LiAuSb [P4/nmm] / DFT-LDA / volume of the unit cell (6 atoms): 126.2 Å³ / volume per atom: 21.04 Å³